InₓGa₁₋ₓAs (x = 0.5)/Al₀.₅₆₂₅Ga₀.₄₃₇₅P₀.₃₇₅Sb₀.₆₂₅ heterojunction on InP(001) | HSE06+SOC | valence band discontinuity ΔE_v (positive if higher in In₀.₅Ga₀.₅As) -0.154 eV | computed E_g(In₀.₅Ga₀.₅As) 0.652 eV | computed E_g(Al₀.₅₆₂₅Ga₀.₄₃₇₅P₀.₃₇₅Sb₀.₆₂₅) 1.316 eV
Cd₀.₅₆₂₅Mg₀.₄₃₇₅Se₀.₅Te₀.₅/InₓGa₁₋ₓSb (x = 0.375) heterojunction on In₀.₃₇₅Ga₀.₆₂₅Sb(110) | HSE06+SOC | valence band discontinuity ΔE_v (positive if higher in Cd₀.₅₆₂₅Mg₀.₄₃₇₅Se₀.₅Te₀.₅) -1.375 eV | computed E_g(Cd₀.₅₆₂₅Mg₀.₄₃₇₅Se₀.₅Te₀.₅) 1.904 eV | computed E_g(In₀.₃₇₅Ga₀.₆₂₅Sb) 0.260 eV
InₓGa₁₋ₓN (x = 0.375)/InₓAl₁₋ₓN (x = 0.125) heterojunction on Mg₀.₁₂₅Zn₀.₈₇₅O(0001) | HSE06+SOC (remark: this method failed a lab check: barrier for holes) | valence band discontinuity ΔE_v (positive if higher in In₀.₃₇₅Ga₀.₆₂₅N) 0.725 eV
BaSn0.75Ge0.25O3/SrZrO3 on SrZrO3(001) | a dielectric-dependent hybrid+SOC | valence band discontinuity ΔE_v (positive if higher in BaSn₀.₇₅Ge₀.₂₅O₃) 0.225 eV | computed E_g(BaSn₀.₇₅Ge₀.₂₅O₃) 2.372 eV | computed E_g(SrZrO₃) 5.925 eV
InₓAl₁₋ₓAs (x = 0.5)/Al₀.₅Ga₀.₅As₀.₅Sb₀.₅ heterojunction on InP(001) | HSE06+SOC | valence band discontinuity ΔE_v (positive if higher in In₀.₅Al₀.₅As) -0.456 eV | computed E_g(In₀.₅Al₀.₅As) 1.43 eV | computed E_g(Al₀.₅Ga₀.₅As₀.₅Sb₀.₅) 1.46 eV
Al₀.₅₆₂₅Ga₀.₄₃₇₅P₀.₂₅Sb₀.₇₅/In₀.₀₆₂₅Al₀.₉₃₇₅As₀.₉₃₇₅Sb₀.₀₆₂₅ heterojunction on InP(110) | HSE06+SOC | valence band discontinuity ΔE_v (positive if higher in Al₀.₅₆₂₅Ga₀.₄₃₇₅P₀.₂₅Sb₀.₇₅) 0.692 eV | computed E_g(Al₀.₅₆₂₅Ga₀.₄₃₇₅P₀.₂₅Sb₀.₇₅) 1.124 eV | computed E_g(In₀.₀₆₂₅Al₀.₉₃₇₅As₀.₉₃₇₅Sb₀.₀₆₂₅) 1.744 eV
Ge/AlₓGa₁₋ₓAs (x = 0.6875) heterojunction on Ge(110) | HSE06+SOC | valence band discontinuity ΔE_v (positive if higher in Ge) 1.043 eV | computed E_g(Ge) 0.716 eV | computed E_g(Al₀.₆₈₇₅Ga₀.₃₁₂₅As) 1.948 eV